DFT results

With vdW-DF-C09, we obtain for NaPCO (space group R3m, rhombohedral) an enthalpy of formation of -0.50 eV per atom.
Calculations on LiAgSr2O4 (space group P4/mmm, tetragonal) with r2SCAN with independent particles and r2SCAN's gap, where absorption reaches 1 per μm (remark: by direct transitions alone, 0.88 eV above the indirect gap) yield an optical absorption edge taken at α = 1 μm⁻¹ of 1.95 eV.
With HSE06, we obtain for AuThN (space group R-3m, rhombohedral) a calculated energy band gap of 0.27 eV.
With r2SCAN, we obtain for LiMgAs (space group P4/nmm, tetragonal) an atomic volume of 20.4 A^3/atom.